DFT results

Compound & Space group & System & Theory & Remark & Result \\
\hline
magnesium cadmium phosphide MgCd2P2 & P-3m1 & - & HSE06 & - & theoretical lowest direct bandgap 1.24 eV \\
Al2TaO4(PO4) & P2221 & - & r2SCAN+rVV10 & - & theoretical density 3.34 g/cm3; decomposition energy (negative if stable) 151 meV atom⁻¹; cohesive energy 6.44 eV atom⁻¹ \\
VTiP4O14 & P1 & O_i⁰, simulation box of 40 atoms & PBE & - & displacement d_max of the most displaced host atom 0.851 Å \\
MoSeTe & - & two-dimensional structure, bilayer, 180° twist, Se on top of Mo & PBEsol & - & theoretical band gap 0.73 eV \\
lithium hafnium nitride Li2HfN2 & P-3m1 & - & PBEsol & - & conduction-band effective mass 0.68 m_e \\
ordered PdSe1.5S0.5 & P2_1 & - & r2SCAN+rVV10 & - & ΔHf -0.31 eV atom⁻¹ \\
yttrium scandium nitride Y2Sc3N5 & R-3m & V_N⁰ (site 2 of 3), vs. pure elements, 30 atoms/cell & PBEsol & doubtful & formation enthalpy 3.37 eV \\
C impurity in GaN & - & - & VASP (PBE) & - & trap energy measured from the top of the valence band 0.4524 eV; activation energy for hole capture 0.0951 eV; electron capture coefficient (radiative) 1.56 10⁻¹³ cm³/s \\
cadmium chromium fluoride CdCrF5 & C2/c & - & r2SCAN+U & - & degree of spin polarisation of a current flowing in the best direction 0.0 %; max. AM spin splitting 0.00 eV; mean altermagnetic band splitting 0.000 eV; altermagnetic (AM) stabilisation energy ΔE = min(E_non-AM) − min(EAM) -0.4 meV per magnetic atom \\
Ca2Na2NCl3 & R-3m & - & r2SCAN & - & ΔHf -1.94 eV atom⁻¹ \\
Al2GaPN2 & Cm & - & PET-OMAD-S (machine-learned potential) & - & volume per atom 13.4 A^3/atom \\
ordered Ga0.5Al0.5N & R3m & under 3 GPa & GW (G0W0 from PBEsol) & - & theoretical minimum direct band gap 4.238 eV \\